Calculated properties

Compound; Space group; Case; Theory; E_vac − E_VBM [eV]
WO3; P21/c; (010) surface, ending in W over O, from the bulk band edges; r²SCAN; 8.68
CaSn2O4 (001); Imma, orthorhombic; outermost layer Sn2O4, subsurface Sn, from the bulk band edges; r²SCAN; 5.12